Simulation summary

[MEAM (force field)] Co7Mn (space group #225): unit-cell volume = 355.6 Å³, number of atoms in the cell = 32
[r²SCAN] NiBaGe3 (space group #107): unit-cell volume = 202.3 Å³, number of formula units Z = 2
[PET-MAD-S 1.6 (machine-learned potential)] Nb3B4 (space group Immm): unit-cell volume = 147.3 Å³, number of formula units Z = 2
[EAM (force field)] Ag2CuAu3 (space group #12): unit-cell volume = 192.7 Å³, number of atoms in the cell = 12
[GGA-PBEsol] WZrCuO6 (space group #102): unit-cell volume (18 atoms) = 207.7 Å³
[r²SCAN] Ir2BaSi2 (space group #14): unit-cell volume = 411.4 Å³, number of atoms in the cell = 20
[PET-MAD-S 1.6 (machine-learned potential)] NbTaGeSe (space group #1): unit-cell volume = 140.3 Å³, number of formula units Z = 2
[MACE-MPA-0 (machine-learned potential)] Rb2KAsF6 (space group Fm-3m): unit-cell volume = 799.6 Å³, number of atoms in the cell = 40